DFT results

| crystal | space group | method | remark | total magnetic moment per formula unit [μB] |
|---|---|---|---|---|
| Al₂GeSiTe₂ | P3̄m1, #164 | r²SCAN+D4 | - | 0.00 |
| Mn2C | Pnnm | AM05 | - | 4.52 |
| La3YO6 | Ia-3 | r²SCAN+rVV10 | - | 0.00 |
| MnFeHfSi₂ | I4̄m2, #119 | LDA | another spin order may be lower | 2.60 |
| LiCr₄N₅ | C2/m, #12 | r²SCAN | - | 0.00 |
| AgCrSe₂ | R3m, #160 | PBEsol | other calculations of this phase find no net moment | 3.0 |
| LuZr₂N₃ | P3̄m1, #164 | r²SCAN | - | 0.00 |
| Ba₂SrMoO₆ | P2₁/c, #14 | r²SCANh | - | 0.00 |
| SrLa₃MgAlO₈ | Amm2, #38 | HSE06 | - | 0.00 |
| MgV2(AsO4)2F2 | P1 | r²SCAN+U | - | 0.00 |
| Na₂Ni₃Mn₂Sn₂O₁₀ | P1̄, #2 | PBE0 | - | 0.00 |
| YBO₃ | R3̄c, #167 | r²SCANh | - | 0.00 |
| Sr₂TaO₄ | I4/mmm, #139 | r²SCAN | - | 0.00 |
| Mn₃Ni₈Sb₅ | Pm3̄m, #221 | r²SCAN | - | 13.39 |
| chalcopyrite LiGaTe₂ | - | HSEsol | - | 0.00 |
| AgO | P21/c | r²SCAN | - | 0.00 |